Simulation summary

1. tetragonal AlGaMgO$_{4}$ in P4$_{1}$22, tetragonal: DFT-r2SCAN unit cell volume (Z = 4) 269.9 Å³, volume per atom 9.640 Å³